- ordered MgSiP$_{1.5}$Sb$_{0.5}$ (#5), in the Mg$_2$Si$_2$P$_3$As lattice: HSE calculated smallest direct gap 1.435 eV
- Hf$_{0.25}$Y$_{0.75}$IrGe (#62), substitutionally disordered alloy: r²SCAN mixing energy 13.8 meV/atom, interaction parameter 0.220 eV per shared site, density 11.51 g/cm³, volume above Vegard's law 0.0 %
- MoNb$_4$Ta (#65), ε_[100] = -1%, uniaxial: r²SCAN+SOC density of states within about 0.2 eV of the Fermi level 1.172 states/eV per atom
- BaCa$_4$Zn$_2$ (#65): r²SCAN field gradient Vzz (Ba) 8.62 ×10²¹ V/m², field gradient's asymmetry (Ba) 0.00, quadrupole coupling size (Ba) 49.2 MHz, highest NQR line (Ba) 24.6 MHz, field gradient Vzz (Zn) -1.11 ×10²¹ V/m², field gradient's asymmetry (Zn) 0.07